{"compound": "VMo3STe7", "space_group": "P3m1, #156", "method": "LDA", "remark": "another spin order may be lower", "magnetic moment per formula unit [μB]": 0.71}
{"compound": "Y4ZrIr2", "space_group": "C2/c, #15", "method": "r2SCAN", "total magnetic moment [μB/formula unit]": 0.00}